DFT results

formula & space group & method & remark & energy of mixing from TaC and NbC in the Fm-3m structure [meV/atom] \\
\hline
ordered Ta$_{0.75}$Nb$_{0.25}$C & Pm$\bar{3}$m, no. 221 & PW91 & doubtful: it includes the strain energy of another functional's geometry & -2.446 \\